Computed values

MgCd2Zn4Te7 (R3m), at 4 GPa / HSE / unit cell dimension a 4.333 Å / c-axis length 75.00 Å / density 5.735 g/cm^3 / avg. NN distance rNN 2.630 Å / minimum distance from Te to its nearest neighbors 2.595 Å / distance from Te to its farthest first-shell neighbor 2.754 Å
C16H12CoO6 (P21/c, No. 14) / r²SCAN+rVV10 / elastic stiffness C46 9.3 GPa
Y3ONTe2 (Pnma, No. 62), at 300 K / r²SCAN / κL,a 1.4 W m⁻¹ K⁻¹ / phonon thermal conductivity along b 4.9 W m⁻¹ K⁻¹ / κL,c 1.9 W m⁻¹ K⁻¹
Li4CrVO6 (C2) / HSE / calculated minimum direct energy gap 2.49 eV
Mn2CoZn (P4mm) / DFT-LDA / magnetic moment 1.57 μB/atom
RaSrBiI (R3m, No. 160) / r²SCAN+rVV10 shifted to the HSE06 gap / calculated absorption onset relative to the band gap 0.03 eV / photon energy at which the direct absorption coefficient reaches 10 μm⁻¹ 1.90 eV / α_direct at λ = 589 nm 14 per μm / limiting efficiency of a 0.5-micrometre-thick solar cell based on the direct absorption spectrum 30.9 %
Ni2P2O7 (C2/c) / HSE / bulk modulus K at the HSE06 level 97 GPa / elastic shear modulus μ at the HSE06 level 55 GPa / HSE06 Young's modulus 140 GPa
Si2NCl5 (P21/c, No. 14) / r²SCAN+rVV10 / ratio of bulk to shear moduli (K/G) 2.00 / longitudinal wave velocity 2.73 km s⁻¹ / sound velocity vT (shear mode) 1.50 km s⁻¹ / mean sound speed 1.67 km s⁻¹ / Debye temp. 169 K / minimum phonon thermal conductivity 0.37 W m⁻¹ K⁻¹
Au5Zn3 (Immm, No. 71) / r²SCAN / plasma energy ħω_p 7.95 eV / root-mean-square Fermi velocity 12.1 ×10⁵ m/s / product of electrical resistivity ρ and carrier mean free path λ 9.68 ×10⁻¹⁶ Ω m² / lowest Drude plasma frequency 7.65 eV / maximum plasma frequency 8.10 eV / best-axis ρλ 9.09 ×10⁻¹⁶ Ω m²
TlFe2Se2(010) surface (Cmcm, No. 63), outermost layer Tl, subsurface Se / r²SCAN / γ_surf 0.18 J/m2
ordered GeTe0.5S0.5 (P21/m, No. 11), hole-type charge carriers / r²SCAN+SOC (remark: The undoped crystal's own electrons and holes change the coefficient by 10 μV/K or more up to 10¹⁸ per cm³ at 600 K and up to 10¹⁹ at 900 K, and the second set's often at heavier doping and lower temperature too. Those values hang on the gap, and on giving electrons and holes the same relaxation time. r2SCAN usually makes a gap too narrow. HSE06 gives these bands a gap of 0.83 eV) / largest ratio of power factor to scattering time at 300 K 45 ×10¹⁰ W/(m K² s) / largest ratio of power factor to scattering time at 600 K 100 ×10¹⁰ W/(m K² s) / largest ratio of power factor to scattering time at 900 K 140 ×10¹⁰ W/(m K² s)
silica (P21, No. 4), +1.5% shear strain between [100] and [010] / r²SCAN / hole effective mass (harmonic mean over directions) 2.700 m₀ / E(ε) − E(0) 0.310 meV/atom / tangential stress 0.406 GPa